Calculated properties

- Co3GaZr8 (space group P422): r²SCAN volume of the conventional unit cell (12 atoms) 225.3 Å³
- SnGeTe4 (space group P-3m1): vdW-DF-C09 volume of the conventional unit cell (6 atoms) 177.5 Å³, volume per atom 29.59 Å³
- SiSn (space group P6_3mc): GGA-PBEsol volume of the conventional unit cell (4 atoms) 107.6 Å³
- AgTi2B2 (space group Cmmm): r²SCAN volume of the conventional unit cell (10 atoms) 118.9 Å³